Computed values

r2SCAN meta-GGA run on RbSrRuO3 [C2/m, monoclinic] finished: DOS effective mass md* of the conduction band = 5.7 m0, 300 K effective density of conduction-band states NC = 3.4e+20 per cm³, gap to the next-higher conduction band in the same spin channel = 0.01 eV, mh = 1.2 m0, mh* (DOS) = 4.8 m0, effective DOS Nv (T = 300 K) = 2.6e+20 per cm³
r²SCAN+rVV10 run on C14H16N2O3 [P-1, triclinic] finished: DOS effective mass md* of the conduction band = 8.0 m0, 300 K effective density of conduction-band states NC = 5.7e+20 per cm³, energy separation to the next conduction band = 0.06 eV, mh = 4.7 m0, mh* (DOS) = 5.5 m0, effective DOS Nv (T = 300 K) = 3.2e+20 per cm³
r2SCAN meta-GGA run on Ba4TbSbO8 [Cmmm, orthorhombic] finished: DOS effective mass md* of the conduction band = 0.58 m0, 300 K effective density of conduction-band states NC = 1.1e+19 per cm³, energy separation to the next conduction band = 0.71 eV, mh = 6.1 m0, mh* (DOS) = 6.4 m0, effective DOS Nv (T = 300 K) = 4e+20 per cm³
r²SCAN+U run on Mg14NiCrO16 [Pmmm, orthorhombic] finished: DOS effective mass md* of the conduction band = 4.1 m0, 300 K effective density of conduction-band states NC = 2.1e+20 per cm³, gap to the next-higher conduction band in the same spin channel = 0.01 eV, mh = 1.1 m0, mh* (DOS) = 2.9 m0, effective DOS Nv (T = 300 K) = 1.2e+20 per cm³
r²SCAN+U run on Mg30CoTiO32 [P4/mmm, tetragonal] finished: DOS effective mass md* of the conduction band = 11 m0, 300 K effective density of conduction-band states NC = 9.2e+20 per cm³, gap to the next-higher conduction band in the same spin channel = 0.00 eV, separation between the spin-up and spin-down conduction band minima = 0.58 eV, mh* (DOS) = 15 m0, effective DOS Nv (T = 300 K) = 1.4e+21 per cm³
r2SCAN meta-GGA run on SrCu2O3 [Cmmm, orthorhombic] finished: DOS effective mass md* of the conduction band = 12 m0, 300 K effective density of conduction-band states NC = 1e+21 per cm³, gap to the next-higher conduction band in the same spin channel = 0.00 eV, mh = 1.3 m0, mh* (DOS) = 7.4 m0, effective DOS Nv (T = 300 K) = 5.1e+20 per cm³
r²SCAN+rVV10 run on C4H20I8N2O4Sb2 [P21/c, monoclinic] finished: DOS effective mass md* of the conduction band = 6.5 m0, 300 K effective density of conduction-band states NC = 4.2e+20 per cm³, energy separation to the next conduction band = 0.00 eV, mh = 0.63 m0, mh* (DOS) = 0.59 m0, effective DOS Nv (T = 300 K) = 1.2e+19 per cm³
r²SCAN+rVV10 run on C2H8Co3O10S2 [P21/c] finished: DOS effective mass md* of the conduction band = 14 m0, 300 K effective density of conduction-band states NC = 1.4e+21 per cm³, gap to the next-higher conduction band in the same spin channel = 0.09 eV, mh = 18 m0, mh* (DOS) = 12 m0, effective DOS Nv (T = 300 K) = 9.9e+20 per cm³